Computed values

rhombohedral MoAl5 [R32, No. 155] by r²SCAN → unit cell volume (hexagonal axes) 272.5 Å³, number of formula units Z 3
Pd4Co2Si3 [Amm2] by PBEsol → cell volume (Z = 2) 230.7 Å³